Compound & Space group & System & Functional & Remark & Result \\
\hline
zinc telluride & - & Cl–P defect pair (Cl$_{\mathrm{Te}}$–P$_{\mathrm{Te}}$) & HSE06 & the host may rearrange around Cl_Te–P_Te(-2) & ε(0/−2) − E$_{v}$ 2.07 eV; E$_{c}$ − ε(0/−2) 0.16 eV \\
chalcopyrite AsGa$_{2}$P & - & C substitutional on As (C$_{\mathrm{As}}$) & HSE06 & - & acceptor ionization energy (0/−1) 0.04 eV; E$_{c}$ − ε(0/−1) 2.02 eV \\
Ba$_{4}$O$_{3}$ & P$\bar{4}$3m & F substitutional on O (F$_{\mathrm{O}}$) & r²SCAN+rVV10 with HSE06 band edges & - & ε(+1/0) − E$_{v}$ 0.20 eV; donor ionization energy (+1/0) 0.25 eV; acceptor ionization energy (0/−1) 0.35 eV; E$_{c}$ − ε(0/−1) 0.10 eV \\
In2O3 & Pbcn & S on O's site, site 8d at 0.15 0.39 0.4 & DD-RSH-CAM & further charges may be stable & ε(+4/0) − E$_{v}$ 2.18 eV; E$_{c}$ − ε(+4/0) 1.18 eV \\
BaIn$_{2}$Se$_{4}$ & Fddd & N substitutional on Se (N$_{\mathrm{Se}}$), 32h site at (0.0, 0.09, 0.25) & r²SCAN+rVV10 with HSE06 band edges & - & acceptor ionization energy (0/−1) 0.86 eV; E$_{c}$ − ε(0/−1) 1.81 eV \\
As$_{4}$Ba$_{3}$Si$_{2}$ & C2/c & Te substitutional on As (Te$_{\mathrm{As}}$), Wyckoff site 8f, x = 0.24, y = 0.43, z = 0.25 & HSE06 & - & ε(+1/0) − E$_{v}$ 1.31 eV; donor ionization energy (+1/0) 0.02 eV \\
pyroxene-type BiGaO$_{3}$ & - & missing O atom (v$_{\mathrm{O}}$), Wyck. 4c, x/a = 0, y/b = 0.36, z/c = 0.25 & r²SCAN with HSE06 band edges & further charges may be stable; The perfect crystal gains by a distortion that a defect or a carrier set off in another calculation, so it is probably unstable at 0 K, and these numbers are for the undistorted form & ε(+2/0) − E$_{v}$ 2.82 eV; E$_{c}$ − ε(+2/0) 0.29 eV \\
chalcopyrite CGSe & I$\bar{4}$2d & interstitial Cu (Cu$_{\mathrm{i}}$) & r²SCAN with HSE06 band edges & - & ε(+1/0) − E$_{v}$ 1.34 eV; donor ionization energy (+1/0) 0.01 eV \\